DFT results

| Formula | Symmetry | Functional | Result |
|---|---|---|---|
| Hg2SeTe | #115 | PBE+D3(BJ) | unit cell volume 129.1 Å³; number of formula units Z 1; volume per atom 32.26 Å³ |
| SrSbNO2 | #46 | LDA | unit cell volume 264.4 Å³; number of atoms in the cell 20 |
| ordered TaWSe2.5Te1.5 | #156 | rev-vdW-DF2 | unit cell volume 276.8 Å³; number of atoms in the cell 12 |
| λ-LaBO3 | - | HSE06 | unit cell volume (Z = 4) 247.4 Å³ |
| Nb | #229 | BLYP | unit cell volume 37.62 Å³; number of atoms in the cell 2 |
| PtCoO2 | R-3m | PBEsol | unit cell volume (hexagonal axes, 12 atoms) 121.1 Å³ |
| Ni4N | Pm-3m | LDA | unit cell volume (5 atoms) 48.06 Å³ |
| cubic perovskite BaRuO3 | - | MACE-MPA-0 (machine-learned potential) | unit cell volume 67.10 Å³; number of atoms in the cell 5 |
| ScVTa2O8 | #3 | PBEsol | unit cell volume 134.2 Å³; number of formula units Z 1; volume per atom 11.18 Å³ |
| ZrTaN3 | Ibca | r2SCAN | unit cell volume (Z = 16) 983.2 Å³; volume per atom 12.29 Å³ |
| VCrCo2Si2 | #11 | PBEsol | unit cell volume (Z = 2) 138.0 Å³ |
| AgHg2GaTe4 | I-42m | PET-OMAD-S+D3(BJ) (machine-learned potential) | unit cell volume 496.4 Å³; number of atoms in the cell 16 |
| L12 TiPt3 | - | optB88-vdW | unit cell volume (Z = 1) 61.74 Å³; volume per atom 15.43 Å³ |
| rutile SnO2 | P42/mnm | r2SCAN | unit cell volume 72.54 Å³; number of formula units Z 2; volume per atom 12.09 Å³ |
| Cd2InTaO6 | #146 | PET-OMat-S (machine-learned potential) | unit cell volume (hexagonal axes) 391.3 Å³; number of formula units Z 3; volume per atom 13.04 Å³ |
| SiO2 | #61 | PBEsol | unit cell volume 195.0 Å³; number of formula units Z 8; volume per atom 8.125 Å³ |
| NaBiS2 | #141 | SevenNet-l3i5+D3(BJ) (machine-learned potential) | unit cell volume (Z = 4) 364.1 Å³ |
| SnSi4O(AsO4)6 | #167 | r2SCAN | unit cell volume (hexagonal axes, 216 atoms) 3028 Å³ |
| Ti3Nb2Sb | P-1 | r2SCAN | unit cell volume (24 atoms) 430.3 Å³; volume per atom 17.93 Å³ |
| Pd2PtZn3 | Cmmm | r2SCAN | unit cell volume (Z = 2) 167.9 Å³ |
| TaVN2 | P-6m2 | LDA | unit cell volume 37.54 Å³; number of formula units Z 1 |
| LiGa2 | P63/mmc | r2SCAN | unit cell volume 101.9 Å³; number of formula units Z 2 |
| Li2Si2O5 | #37 | PBEsol | unit cell volume (Z = 4) 409.7 Å³ |
| Na5HF4 | #12 | r2SCAN | unit cell volume (20 atoms) 244.7 Å³ |